First-principles data

Crystal & Symmetry & Functional & Result \\
\hline
GaMgNi₂ & Pm3̄m & SOGGA & conventional cell volume (16 atoms) 201.8 Å³ \\
BaNiP₂V & I4̄m2 & MACE-MPA-0 (machine-learned potential) & volume of the conventional unit cell (10 atoms) 196.3 Å³; volume per atom 19.63 Å³ \\
AsS2 & C2221 & r2SCAN+rVV10 & unit cell volume (24 atoms) 637.2 Å³; volume per atom 26.55 Å³ \\
CoFePt & P6₃/mmc & MACE-MPA-0 (machine-learned potential) & cell volume 78.49 Å³; number of atoms in the cell 6 \\